Computed values

| Compound | Space group | Case | Theory | Longest Hg–neighbour distance in the first coordination sphere [angstrom] | Strain perpendicular to the (001) plane [%] |
|---|---|---|---|---|---|
| HgPBr | Cm, no. 8 | (001) biaxial strain, ε = +0.75% | PBE+D3(BJ) | 2.570 | -0.291 |